Crystal & Space group & System & Method & Remark & Result & observed \\
\hline
In4HgS3 & P2/c, #13 & - & r2SCAN meta-GGA & - & density ρ 6.604 g/cm^3; average nearest-neighbor distance ⟨d_NN⟩ 2.786 Å; lattice parameter a 7.051 Å; b-axis lattice constant 8.314 Å; cell parameter along the c axis 6.879 Å; conventional unit cell angle β 109.5 ° & - \\
HfH2S & R3m, #160 & - & r2SCAN+rVV10 & - & density ρ 8.13 g/cm^3; energy relative to the most stable decomposition products -118 meV per atom; cohesive energy 4.64 eV/atom & - \\
AlGa3Sb3As & Pm, #6 & - & r2SCAN meta-GGA & - & density ρ 5.128 g/cm^3; average nearest-neighbor distance ⟨d_NN⟩ 2.562 Å; lattice parameter a 7.006 Å; b-axis lattice constant 4.249 Å; cell parameter along the c axis 7.358 Å; conventional unit cell angle β 90.01 ° & - \\
Ni2Pd9AlTe2 & P4/mmm & - & r2SCAN meta-GGA & - & density ρ 9.86 g/cm^3; energy relative to the most stable decomposition products 49 meV per atom; cohesive energy 4.18 eV/atom; D(E_F) 0.30 per eV per atom & - \\
Nb2Te2Se & P21/m & - & r2SCAN meta-GGA & - & density ρ 7.30 g/cm^3; energy relative to the most stable decomposition products 21 meV per atom; cohesive energy 4.68 eV/atom; D(E_F) 0.47 per eV per atom & - \\
ScCuSn2 & Cmcm, #63 & - & r2SCAN meta-GGA & - & density ρ 6.69 g/cm^3 & - \\
Zn2Ga3Ge5 & P-3m1, #164 & - & r2SCAN meta-GGA & - & density ρ 5.71 g/cm^3; energy relative to the most stable decomposition products 39 meV per atom; cohesive energy 3.05 eV/atom; D(E_F) 0.17 per eV per atom & - \\
La4AsPCl4 & C2/m, #12 & - & r2SCAN+D3(BJ) & - & density ρ 4.601 g/cm^3; average nearest-neighbor distance ⟨d_NN⟩ 2.948 Å; lattice parameter a 19.87 Å; b-axis lattice constant 4.260 Å; cell parameter along the c axis 7.375 Å; conventional unit cell angle β 111.8 ° & - \\
PtSc2O5 & C2/c & no spin & r2SCAN meta-GGA & - & density ρ 6.46 g/cm^3; cohesive energy 6.11 eV/atom & - \\
BaAg2SiSe2S2 & C2 & - & r2SCAN meta-GGA & - & density ρ 5.03 g/cm^3; energy relative to the most stable decomposition products 9 meV per atom; cohesive energy 3.92 eV/atom & - \\
LuTiSi & P4/nmm, #129 & - & r2SCAN meta-GGA & - & density ρ 7.14 g/cm^3; energy relative to the most stable decomposition products -30 meV per atom; cohesive energy 5.29 eV/atom; D(E_F) 0.44 per eV per atom & - \\
PdSi15B8P8 & C2, #5 & - & r2SCAN meta-GGA & - & density ρ 2.93 g/cm^3; energy relative to the most stable decomposition products 121 meV per atom; cohesive energy 4.86 eV/atom; D(E_F) 0.13 per eV per atom & - \\
glassy SiO0.181N1.213 & - & - & r2SCAN+rVV10 & a learned potential made the glass & density ρ 3.01 g/cm^3 & - \\
MgSc2TaS6 & Imma, #74 & - & r2SCAN meta-GGA & - & density ρ 3.77 g/cm^3; energy relative to the most stable decomposition products 38 meV per atom; cohesive energy 5.31 eV/atom & - \\
Hf4S5 & Cm & no spin & r2SCAN+rVV10 & - & density ρ 8.77 g/cm^3; D(E_F) 0.281 per eV per atom & - \\
Ca2RhCu2 & Immm, #71 & - & r2SCAN meta-GGA & - & density ρ 5.29 g/cm^3; energy relative to the most stable decomposition products 30 meV per atom; cohesive energy 3.73 eV/atom; D(E_F) 0.43 per eV per atom & - \\
ZnIn8Sn2 & C2/m & - & r2SCAN meta-GGA & elastically unstable & density ρ 7.16 g/cm^3 & - \\
SrCo2Ge2 & I4/mmm, #139 & - & r2SCAN meta-GGA & - & density ρ 6.50 g/cm^3; energy relative to the most stable decomposition products -19 meV per atom; cohesive energy 4.16 eV/atom; D(E_F) 0.29 per eV per atom & - \\
ordered BeSe0.25S0.75 & I4mm, #107 & - & HSE06+D3 & - & density ρ 2.619 g/cm^3; average nearest-neighbor distance ⟨d_NN⟩ 2.120 Å; lattice parameter a 4.932 Å; cell parameter along the c axis 11.01 Å; average nearest-neighbor distance around Se (CN = 4) 2.232 Å; average nearest-neighbor distance around S (CN = 4) 2.110 Å & - \\
Pr4AsS3 & Pm-3m, #221 & - & r2SCAN+rVV10 & - & density ρ 6.05 g/cm^3; energy relative to the most stable decomposition products 1 meV per atom; D(E_F) 0.40 per eV per atom & - \\
In5Sn3 & P4/mmm, #123 & - & r2SCAN meta-GGA & elastically unstable & density ρ 7.21 g/cm^3 & - \\
DyCo6Ge6 & P6/mmm, #191 & - & r2SCAN meta-GGA & - & density ρ 9.14 g/cm^3 & - \\
VRh3 & P63/mmc, #194 & - & r2SCAN meta-GGA & - & density ρ 11.13 g/cm^3; average nearest-neighbor distance ⟨d_NN⟩ 2.640 Å; lattice parameter a 5.380 Å; cell parameter along the c axis 4.280 Å; avg. NN distance at the Rh site (12 neighbors) 2.668 Å & - \\
LaInGe2 & P-3m1, #164 & - & r2SCAN meta-GGA & - & density ρ 6.577 g/cm^3; average nearest-neighbor distance ⟨d_NN⟩ 2.805 Å; lattice parameter a 4.462 Å; cell parameter along the c axis 11.69 Å; average nearest-neighbor distance around Ge (CN = 3) 2.653 Å & - \\
KTiO2 & P41212, #92 & - & r2SCAN+rVV10 & - & density ρ 3.10 g/cm^3; energy relative to the most stable decomposition products 191 meV per atom; cohesive energy 5.43 eV/atom & - \\
Ta5Mn4Rh & P4/mmm, #123 & - & r2SCAN meta-GGA & - & density ρ 14.1 g/cm^3 & - \\
In2Ge & P-3m1, #164 & - & GGA-PBEsol & - & density ρ 6.50 g/cm^3; D(E_F) 0.30 per eV per atom & - \\
MnOs2O6 & C2/m, #12 & - & r2SCAN meta-GGA & - & density ρ 9.85 g/cm^3; cohesive energy 5.42 eV/atom; D(E_F) 0.22 per eV per atom & - \\
Mg30MnCrO32 & P4/mmm, #123 & - & r2SCAN+U & - & density ρ 3.72 g/cm^3; energy relative to the most stable decomposition products 24 meV per atom & - \\
FeOBr & P3m1 & - & r2SCAN+U+rVV10 & - & density ρ 5.03 g/cm^3; energy relative to the most stable decomposition products 250 meV per atom & - \\
VNi14Si & P4/mmm & - & r2SCAN meta-GGA & - & density ρ 8.83 g/cm^3; energy relative to the most stable decomposition products 33 meV per atom; cohesive energy 4.79 eV/atom & - \\
ErBe13 & Fm-3c & - & r2SCAN meta-GGA & - & density ρ 3.61 g/cm^3; energy relative to the most stable decomposition products -91 meV per atom; D(E_F) 0.17 per eV per atom & density = 3.543 g/cm³ (X-ray density) \\